formula & symmetry & method & result \\
\hline
Ca$_{2}$Ir$_{4}$GeSi$_{3}$ & P$\bar{4}$m2 & DFT-r2SCAN & Ge quadrupolar coupling constant C$_{Q}$ (absolute value) 25.4 MHz; maximum germanium nuclear quadrupole resonance (NQR) frequency 4.24 MHz \\
CuReF$_{6}$ & P$\bar{1}$ & DFT-r2SCAN & Re quadrupolar coupling constant C$_{Q}$ (absolute value) 636 MHz; maximum rhenium nuclear quadrupole resonance (NQR) frequency 188 MHz \\
KEuMnO$_{3}$ & Cmcm & r²SCAN+U & Mn quadrupolar coupling constant C$_{Q}$ (absolute value) 54.6 MHz; maximum manganese nuclear quadrupole resonance (NQR) frequency 15.2 MHz \\
RbK2Rh3F12 & R-3m & DFT-r2SCAN & K quadrupolar coupling constant C$_{Q}$ (absolute value) 2.56 MHz; maximum potassium nuclear quadrupole resonance (NQR) frequency 1.28 MHz; principal component of the electric field gradient at the rhodium site -13.0 ×10²¹ V/m²; η$_{Q}$(Rh) 0.04 \\
Fe$_{4}$ZnAl & Cmcm & DFT-r2SCAN & Al quadrupolar coupling constant C$_{Q}$ (absolute value) 3.70 MHz; maximum aluminum nuclear quadrupole resonance (NQR) frequency 1.06 MHz \\
CsRbS$_{2}$ & Pnma & r²SCAN+rVV10 & Rb quadrupolar coupling constant C$_{Q}$ (absolute value) 3.22 MHz; maximum rubidium nuclear quadrupole resonance (NQR) frequency 1.63 MHz; principal component of the electric field gradient at the sulfur site 28.0 ×10²¹ V/m²; η$_{Q}$(S) 0.00; S quadrupolar coupling constant C$_{Q}$ (absolute value) 46.9 MHz; maximum sulfur nuclear quadrupole resonance (NQR) frequency 23.5 MHz \\
Sr2YbSbBr3 & P4/mmm & r²SCAN+rVV10 & Sb quadrupolar coupling constant C$_{Q}$ (absolute value) 61.3 MHz; maximum antimony nuclear quadrupole resonance (NQR) frequency 18.4 MHz \\
BiCuZrS$_{4}$ & Imma & DFT-r2SCAN & Cu quadrupolar coupling constant C$_{Q}$ (absolute value) 6.34 MHz; maximum copper nuclear quadrupole resonance (NQR) frequency 3.30 MHz; principal component of the electric field gradient at the zirconium site -4.37 ×10²¹ V/m²; η$_{Q}$(Zr) 0.36; Zr quadrupolar coupling constant C$_{Q}$ (absolute value) 18.6 MHz; maximum zirconium nuclear quadrupole resonance (NQR) frequency 5.44 MHz \\